## CoRh₅S₈ [F4̄3m, #216]
r2SCAN meta-GGA results
nearest neighbours (Co–S): 2.26 Å
nearest neighbours (Rh–S): 2.30 Å

## Cs₂LiTlBi₂ [Ibam, #72]
r2SCAN+rVV10 results
nearest neighbours (Tl–Bi): 3.06 Å
nearest neighbours (Li–Bi): 3.07 Å
nearest neighbours (Cs–Bi): 3.85 Å

## layered LiNbO₂
r2SCAN meta-GGA results
nearest neighbours (Li–O): 2.11 Å
nearest neighbours (Nb–O): 2.14 Å

## La₂Ni₃PtP₄ [P4̄m2, #115]
r2SCAN meta-GGA results
nearest neighbours (Ni–P): 2.31 Å
nearest neighbours (Pt–P): 2.44 Å
nearest neighbours (La–P): 3.06 Å

## BaAu₂AlSn [P4/nmm, #129]
r2SCAN meta-GGA results
nearest neighbours (Au–Al): 2.57 Å
nearest neighbours (Au–Sn): 2.92 Å
nearest neighbours (Ba–Au): 3.54 Å

## Rb2ReI4Br2 [C2/m]
r2SCAN+rVV10 results
nearest neighbours (Re–Br): 2.52 Å
nearest neighbours (Re–I): 2.74 Å
nearest neighbours (Rb–Br): 3.56 Å

## C₂₃H₂₈NO₃P [P1, #1]
r2SCAN+rVV10 results
nearest neighbours (C–H): 1.08 Å
nearest neighbours (C–C): 1.21 Å
nearest neighbours (C–N): 1.34 Å
nearest neighbours (C–O): 1.46 Å
nearest neighbours (P–O): 1.46 Å

## La₄Ni₂N [C2/m, #12]
r2SCAN meta-GGA results
nearest neighbours (La–N): 2.60 Å
nearest neighbours (Ni–Ni): 2.60 Å

## Ti₂RhPt [C2/m, #12]
r2SCAN meta-GGA results
nearest neighbours (Ti–Rh): 2.72 Å
nearest neighbours (Ti–Pt): 2.73 Å

## Y₄AuTe₂S [P2/m, #10]
r2SCAN+rVV10 results
nearest neighbours (Y–S): 2.83 Å
nearest neighbours (Y–Au): 2.85 Å
nearest neighbours (Y–Te): 3.10 Å

## HfZrCu₂Ga₂ [P6̄m2, #187]
r2SCAN meta-GGA results
nearest neighbours (Cu–Ga): 2.44 Å
nearest neighbours (Zr–Cu): 2.77 Å
nearest neighbours (Hf–Ga): 2.82 Å

## LiYbS₂ [R3̄m, #166]
r2SCAN meta-GGA results
nearest neighbours (Yb–S): 2.69 Å
nearest neighbours (Li–S): 2.71 Å

## Y₂In₃Si₂ [C2/m, #12]
r2SCAN meta-GGA results
nearest neighbours (Si–Si): 2.32 Å
nearest neighbours (In–Si): 2.78 Å
nearest neighbours (Y–Si): 2.99 Å

## BaBi₂Al₂O₇ [R32, #155]
r2SCAN meta-GGA results
nearest neighbours (Al–O): 1.74 Å
nearest neighbours (Bi–O): 2.07 Å
nearest neighbours (Ba–O): 2.75 Å

## Pt₂FeGa [P4/mmm, #123]
r2SCAN meta-GGA results
nearest neighbours (Pt–Fe): 2.70 Å
nearest neighbours (Pt–Ga): 2.70 Å

## DyNiGe2 [Cmcm]
r2SCAN meta-GGA results
nearest neighbours (Ni–Ge): 2.28 Å
nearest neighbours (Dy–Ge): 3.10 Å

## Sr₂LaAl₂O₇ [I4/mmm, #139]
r2SCAN meta-GGA results
nearest neighbours (Al–O): 1.89 Å
nearest neighbours (Sr–O): 2.50 Å
nearest neighbours (La–O): 2.64 Å

## RbCu₄P₂ [R3̄m, #166]
r2SCAN meta-GGA results
nearest neighbours (Cu–P): 2.30 Å
nearest neighbours (Rb–P): 3.48 Å

## Zn4Ga2Al [R-3m]
r2SCAN meta-GGA results
nearest neighbours (Zn–Ga): 2.60 Å
nearest neighbours (Zn–Zn): 2.70 Å
nearest neighbours (Zn–Al): 2.76 Å

## NdP5O14 [Pmna]
r2SCAN meta-GGA results
nearest neighbours (P–O): 1.46 Å
nearest neighbours (Nd–O): 2.41 Å

## VCoPt [Cmcm, #63]
r2SCAN meta-GGA results
nearest neighbours (V–Co): 2.48 Å
nearest neighbours (Co–Pt): 2.61 Å

## Li₇CoN₄ [P4₂/nmc, #137]
r2SCAN meta-GGA results
nearest neighbours (Co–N): 1.80 Å
nearest neighbours (Li–N): 2.02 Å

## Tb₃Co₄Ge₁₃ [Pm3̄n, #223]
r2SCAN meta-GGA results
nearest neighbours (Co–Ge): 2.39 Å
nearest neighbours (Ge–Ge): 2.68 Å
nearest neighbours (Tb–Ge): 3.06 Å

## Ce₂AmBi₃ [P3̄m1, #164]
r2SCAN+rVV10 results
nearest neighbours (Am–Bi): 3.25 Å
nearest neighbours (Ce–Bi): 3.26 Å

## In₂IrO₆ [P4₂/mnm, #136]
r2SCAN meta-GGA results
nearest neighbours (Ir–O): 1.87 Å
nearest neighbours (In–O): 2.10 Å

## SrGa₂Sn₄ [Cmmm, #65]
r2SCAN meta-GGA results
nearest neighbours (Ga–Ga): 2.53 Å
nearest neighbours (Ga–Sn): 2.90 Å
nearest neighbours (Sr–Ga): 3.40 Å

## CaLaCrTiO₆ [Pc, #7]
r2SCAN+U results
nearest neighbours (Ti–O): 1.95 Å
nearest neighbours (Cr–O): 1.98 Å
nearest neighbours (Ca–O): 2.37 Å
nearest neighbours (La–O): 2.40 Å

## Sc₆PdAs₂Se₃ [C2/m, #12]
r2SCAN meta-GGA results
nearest neighbours (Sc–As): 2.68 Å
nearest neighbours (Sc–Pd): 2.69 Å
nearest neighbours (Sc–Se): 2.73 Å

## MnCo6P4 [P-6m2]
r2SCAN meta-GGA results
nearest neighbours (Co–P): 2.15 Å
nearest neighbours (Mn–P): 2.65 Å

## YPt₂Ag [P4/mmm, #123]
r2SCAN meta-GGA results
nearest neighbours (Pt–Ag): 2.91 Å
nearest neighbours (Y–Pt): 2.91 Å

## Sr2Pd3AlGe4 [P-4m2]
r2SCAN meta-GGA results
nearest neighbours (Pd–Ge): 2.54 Å
nearest neighbours (Al–Ge): 2.61 Å
nearest neighbours (Sr–Ge): 3.29 Å

## Ag₃RhF₆ [Fmmm, #69]
r2SCAN meta-GGA results
nearest neighbours (Rh–F): 1.97 Å
nearest neighbours (Ag–F): 2.20 Å